Calculated properties

NdAlO3 in R-3c, no. 167 by PBE (remark: 4f moments left out) -> magnetic moment per atom 0.00 μB/atom
In5AlSb6 in Pmm2, no. 25, neutral In-on-Sb antisite (site 3 of 4), supercell of 24 atoms by revPBE (remark: doubtful) -> net spin magnetic moment per cell 0.222 μB, largest atomic spin magnetic moment 0.026 μB